Calculated properties

Co₄TiGe₆ (I-42m) / r²SCAN / energy above hull: 107 meV/atom / cohesive energy: 4.38 eV/atom / states at Fermi level: 0.49 per eV per atom / unenhanced Sommerfeld coefficient: 12.5 mJ/(mol K²) / density: 7.57 g/cm³
AlGa₂Y₅ (I4/mcm) / r²SCAN / energy above hull: 0.0 meV/atom / cohesive energy: 4.27 eV/atom / states at Fermi level: 0.66 per eV per atom / unenhanced Sommerfeld coefficient: 12.32 mJ/(mol K²) / density: 4.80 g/cm³